[r2SCAN meta-GGA] monoclinic Ca4SiN4 (P21/c): heat capacity Cv at 50 K = 19.8 J/(mol K), heat capacity Cv at 100 K = 67.5 J/(mol K), heat capacity Cv at 200 K = 136.8 J/(mol K), heat capacity Cv at 298 K = 171.9 J/(mol K), heat capacity Cv at 600 K = 207.9 J/(mol K), heat capacity Cv at 1000 K = 218.7 J/(mol K)
[r2SCAN meta-GGA] monoclinic KHoP4O12 (C2/c): heat capacity Cv at 50 K = 54 J/(mol K), heat capacity Cv at 100 K = 126 J/(mol K), heat capacity Cv at 200 K = 225 J/(mol K), heat capacity Cv at 298 K = 288 J/(mol K), heat capacity Cv at 600 K = 382 J/(mol K), heat capacity Cv at 1000 K = 421 J/(mol K)